Computed values

| crystal | symmetry | method | energy above the ground-state hull [meV per atom] | cohesive energy (E$_{coh}$) [eV per atom] | calculated density [g/cm³] |
|---|---|---|---|---|---|
| C11H12N2O2 | P21 | r2SCAN+rVV10 | 146 | 4.97 | 1.43 |